Simulation summary

At the r2SCAN level, cubic LiRhAl₂ intermetallic [Fm3̄m, No. 225] shows a volume of the conventional unit cell (16 atoms) of 215.4 Å³ and a volume per atom of 13.46 Å³.
At the r²SCAN+rVV10 level, Ag2InAlTe4 [I-4] shows a unit cell volume of 509.1 Å³, a number of formula units Z of 2 and a volume per atom of 31.82 Å³.
At the LDA level, trigonal C1 Si3 [P3m1, No. 156] shows a unit cell volume (Z = 1) of 57.12 Å³.
At the r²SCAN+rVV10 level, B2 CoSi shows a unit-cell volume of 20.97 Å³ and a number of atoms in the cell of 2.